bilayer with HfSSe on top of PtSeTe by r²SCAN+rVV10 with HSE06 band edges (remark: unreliable, as it has next to no gap; this method failed a lab check: barrier for holes) -> hole barrier from the lower sheet into the upper 1.24 eV
PtSSe on MoSe2 by r²SCAN+rVV10 with HSE06 band edges (remark: this method failed a lab check: barrier for holes) -> hole barrier from the lower sheet into the upper 0.354 eV
BN on WSe2 by r²SCAN+rVV10 with HSE06 band edges (remark: this method failed a lab check: barrier for holes) -> hole barrier from the lower sheet into the upper 1.48 eV
bilayer with BiOCl on top of GaSe by r²SCAN+rVV10 with HSE06 band edges (remark: this method failed a lab check: barrier for holes) -> hole barrier from the lower sheet into the upper 1.84 eV